Calculated properties

monoclinic HfMnO4 (P2/c, #13), (0 1 0) facet, 15.4 Å film by HISS (remark: not the ground state) -> largest single-site spin moment (m_max) 2.716 Bohr magnetons